Compound & Space group & Functional & Remark & Result \\
\hline
Mg2BiN & R-3m & r2SCAN+rVV10 & - & conventional cell volume (hexagonal axes, 12 atoms) 208.8 Å³ \\
Sn3BrI5 & P3m1 & r2SCAN+rVV10 & - & cell volume V 356.8 Å³; number of formula units Z 1 \\
dicalcium stannate & Pbam & r2SCAN & - & cell volume V 182.3 Å³; number of formula units Z 2 \\
Pd5Pt & P4/mmm & HSEsol & doubtful: it relaxed to a cell whose proportions differ from the given one's by over 8% & cell volume V 86.78 Å³; number of atoms in the cell 6; volume per atom 14.46 Å³ \\
TiGeSi & F222 & PBE & - & volume of the conventional unit cell 363.5 Å³; number of atoms in the cell 24 \\
Hf2ZrTiN4 & Cmmm & PBEsol & - & conventional cell volume 176.5 Å³; number of formula units Z 2 \\
Ag2Cu3 & P4/nmm & PET-OMAD-S (machine-learned potential) & - & volume of the conventional unit cell (Z = 2) 134.8 Å³ \\
CdGeSeBr2 & Cmc21 & r2SCAN+rVV10 & - & cell volume (20 atoms) 549.0 Å³; volume per atom 27.45 Å³ \\
Heusler HfNi2Ga & - & PET-OMAD-S (machine-learned potential) & - & unit cell volume (16 atoms) 216.6 Å³ \\
Pb3SnS4 & Pmm2 & PBEsol & - & cell volume 202.0 Å³; number of formula units Z 1 \\
KAu4In4 & P42/nmc & r2SCAN+rVV10 & - & conventional cell volume (18 atoms) 437.9 Å³ \\
LiCuS & P4/nmm & r2SCAN+rVV10 & - & volume of the conventional unit cell (Z = 2) 102.8 Å³ \\
ordered Al0.6In0.2Ga0.2As & Pm & PET-OMAD-S+D3(BJ) (machine-learned potential) & - & cell volume 462.9 Å³; number of atoms in the cell 20 \\
Ca3AuAl3Si2 & P-62m & r2SCAN & - & volume of the conventional unit cell (Z = 1) 182.4 Å³; volume per atom 20.27 Å³ \\
KFe2F6 & Imm2 & r2SCAN+U & - & volume of the conventional unit cell 256.1 Å³; number of formula units Z 2; volume per atom 14.23 Å³ \\
ZrSnS4 & P-3m1 & r2SCAN+D3(BJ) & - & volume of the unit cell 136.7 Å³; number of atoms in the cell 6 \\
Cu6SeS5 & Cm & AM05 & - & unit cell volume (24 atoms) 403.4 Å³ \\
SrMgPdSnGe & C2221 & rev-vdW-DF2 & - & unit cell volume 471.7 Å³; number of atoms in the cell 20 \\
Mg3Se2S & Immm & r2SCAN+rVV10 & - & cell volume 232.2 Å³; number of atoms in the cell 12 \\
LT-dimagnesium nickel tetrahydride & - & r2SCAN & - & volume of the conventional unit cell (56 atoms) 533.1 Å³ \\
HfSeS & P2/m & rVV10 & - & unit-cell volume (Z = 2) 146.0 Å³ \\
Ag6MgMo10O33 & P1 & r2SCAN+U & - & cell volume (Z = 1) 682.5 Å³; volume per atom 13.65 Å³ \\
ScTiRh & P4/nmm & PET-OMAD-S (machine-learned potential) & - & volume of the unit cell 102.1 Å³; number of formula units Z 2; volume per atom 17.02 Å³ \\
Nb2MoS6 & Cm & r2SCAN+D3(BJ) & - & volume of the conventional unit cell (18 atoms) 338.2 Å³ \\
Cs2MgSnTe4 & I-42m & r2SCAN-L & - & unit cell volume (Z = 2) 638.7 Å³ \\
LiLuSe2 & R-3m & HISS & - & volume of the conventional unit cell (hexagonal axes, Z = 3) 266.0 Å³ \\
La2Ge5Si & Amm2 & r2SCAN+rVV10 & - & unit cell volume 343.0 Å³; number of atoms in the cell 16 \\
NiB & I41/amd & r2SCAN & - & cell volume 126.5 Å³; number of formula units Z 8; volume per atom 7.909 Å³ \\
Cu3GeO4 & Cm & rev-vdW-DF2 & - & cell volume 179.8 Å³; number of formula units Z 2 \\
rock-salt zirconium mononitride & - & PBE & - & volume of the unit cell 97.11 Å³; number of formula units Z 4 \\
ordered Sc0.5Al0.5N & R-3m & PET-OMat-S+D3(BJ) (machine-learned potential) & - & volume of the conventional unit cell (hexagonal axes) 116.7 Å³; number of atoms in the cell 12 \\
Pb2HgSn2Te5 & P4mm & r2SCAN & - & cell volume V (Z = 1) 317.6 Å³ \\